Simulation summary

Q: What does r²SCAN+U give for tetragonal LuCrO4 in I4_122, no. 98?
A: The total spin moment is 1.00 μB per formula unit.

Q: What does GGA-PBE give for NbCo3 in P63mc?
A: The total magnetic moment is 2.23 μB per formula unit.

Q: What does r²SCAN give for orthorhombic BaCdOSe in Cmcm, no. 63?
A: The total magnetic moment per formula unit is 0.00 μB.

Q: What does r²SCAN give for rhombohedral Nb5N4 in R-3m, no. 166?
A: The total magnetic moment is 0.00 μB per formula unit.

Task: estimate the r²SCAN+rVV10 result for monoclinic NbSe2Br2 in C2/m, no. 12.
Answer: total magnetic moment 0.00 μB per formula unit

Q: What does r²SCAN give for tetragonal Ca2La2NiTi2N6 in I4/mmm, no. 139?
A: The magnetic moment is 0.00 μB/formula unit.

Task: estimate the GGA-PBE result for tetragonal YNi8 in I4/mmm, no. 139.
Answer: net magnetic moment 3.14 μB per formula unit

Task: estimate the r²SCAN result for α-Sr3(PO4)2 in R-3m.
Answer: total spin moment per formula unit 0.00 μB

Task: estimate the r²SCAN result for monoclinic VCuI2F in P2/m, no. 10 (remark: another spin order may be lower).
Answer: magnetic moment 3.0 μB/formula unit

Task: estimate the r²SCAN result for Na8Se3S in Pm-3m.
Answer: total magnetic moment 0.00 μB/formula unit

Q: What does GGA-PBEsol give for tetragonal BaCo2Ta8Se8 in P4_2/m, no. 84 (remark: the magnetic order is undecided)?
A: The magnetic moment per formula unit is 0.32 μB.

Q: What does r²SCAN give for hexagonal NbGe2 in P6_222, no. 180?
A: The M_tot per f.u. is 0.00 Bohr magnetons.

Q: What does r²SCAN+rVV10 give for LiTiP2Se6 in C2?
A: The total spin moment is 0.00 μB per formula unit.

Task: estimate the r²SCAN result for rhombohedral MnRh4Ga3 in R-3m, no. 166.
Answer: magnetic moment 4.65 μB per formula unit

Task: estimate the r²SCAN result for Nb3Sn in P4/mmm.
Answer: total spin moment per formula unit 0.00 μB

Task: estimate the r²SCAN+rVV10 result for hexagonal NaPd3Te2 in P6/mmm, no. 191.
Answer: total spin moment 0.00 μB per formula unit

Q: What does GGA-PBE give for Rh2O3(II)-type Al2O3?
A: The total magnetic moment is 0.00 μB/formula unit.

Task: estimate the HSE result for EuSi2 in P4132 (remark: another spin order may be lower).
Answer: total magnetic moment 7.00 μB per formula unit

Task: estimate the r²SCAN+SOC result for NiCoS2 in P-4m2 (remark: not the ground state).
Answer: M_tot per f.u. 2.20 Bohr magnetons

Q: What does r²SCAN give for triclinic Rb3Ag3F13 in P1, no. 1 (remark: the magnetic order is undecided)?
A: The total spin moment per formula unit is 1.00 μB.

Q: What does r²SCAN give for tetragonal Mn3Co4Sn in I4/mmm, no. 139?
A: The magnetic moment per formula unit is 13.11 μB.

Q: What does r²SCAN+rVV10 give for tetragonal K2Zn2O(SO4)2 in I4, no. 79?
A: The magnetic moment is 0.00 μB per formula unit.

Task: estimate the r²SCAN result for monoclinic ZnNiSi2O6 in C2/c, no. 15.
Answer: magnetic moment per formula unit 0.00 μB

Q: What does HSE give for NaBiTi2O6 in R3?
A: The total spin moment per formula unit is 0.00 μB.

Q: What does HSE give for rhombohedral TaIrCoAl in R3m, no. 160?
A: The net magnetic moment is 0.00 μB/formula unit.

Task: estimate the r²SCAN+rVV10 result for triclinic Mn2Fe6O11 in P1, no. 1.
Answer: total spin moment per formula unit 0.00 μB

Task: estimate the r²SCAN+rVV10 result for tetragonal MgGa2Te4 in I-42m, no. 121.
Answer: magnetic moment 0.00 μB/formula unit

Task: estimate the r²SCAN result for trigonal Lu6O7S2 in P-3m1, no. 164.
Answer: magnetic moment 0.00 μB per formula unit

Q: What does r²SCAN give for monoclinic CoMnP2O8 in P2_1/m, no. 11?
A: The total spin moment per formula unit is 0.00 μB.

Task: estimate the GGA-PBEsol result for orthorhombic CoNi5 in Cmmm, no. 65.
Answer: total magnetic moment 4.89 μB/formula unit

Task: estimate the LDA result for tetragonal BaTi3O6 in P4/mmm, no. 123 (remark: another spin order may be lower).
Answer: magnetic moment 1.60 μB/formula unit

Q: What does r²SCAN+rVV10 give for monoclinic RbTl2BS3 in P2_1/m, no. 11?
A: The M_tot per f.u. is 0.00 Bohr magnetons.